At the r²SCAN level, MgAlON (Pca2_1) shows a total spin moment of 0.00 μB per formula unit.
At the r²SCAN level, CuBi2As (P4/mmm) shows a magnetic moment of 0.00 μB/formula unit.